DFT results

formula & space group & theory & result \\
\hline
Sc3Au2Zn2Ge2 & Cm & r²SCAN & volume of the unit cell 323.5 Å³; number of formula units Z 2; volume per atom 17.97 Å³ \\
LaCo & P63/mmc & GGA-PBEsol & volume of the unit cell (4 atoms) 85.95 Å³ \\
SrNpN$_{3}$ & #12 & r²SCAN & volume of the unit cell 297.2 Å³; number of formula units Z 4; volume per atom 14.86 Å³ \\
ThMo2Si2C & P4/mmm & r²SCAN & volume of the unit cell (Z = 1) 96.06 Å³ \\
KBiTi2O6 & R3 & r²SCAN & volume of the unit cell (hexagonal axes, 30 atoms) 371.1 Å³ \\
Li$_{2}$IrReO$_{6}$ & #148 & GGA-PBE & volume of the unit cell (hexagonal axes) 305.7 Å³; number of formula units Z 3 \\
AuClF & #72 & r2SCAN+rVV10 & volume of the unit cell 477.1 Å³; number of atoms in the cell 24; volume per atom 19.88 Å³ \\
SrIn2As2 & P63/mmc & r2SCAN+rVV10 & volume of the unit cell 280.9 Å³; number of formula units Z 2 \\
dibarium nitride & #166 & r2SCAN+rVV10 & volume of the unit cell (hexagonal axes) 312.2 Å³; number of formula units Z 3 \\
CuZr$_{2}$O$_{5}$ & #2 & r²SCAN & volume of the unit cell 907.2 Å³; number of formula units Z 10 \\
Sr$_{4}$Be$_{4}$Ge$_{19}$ & #217 & r²SCAN & volume of the unit cell (54 atoms) 1109 Å³ \\
Zr$_{3}$Au$_{2}$N$_{2}$ & #194 & r²SCAN & volume of the unit cell 218.5 Å³; number of formula units Z 2 \\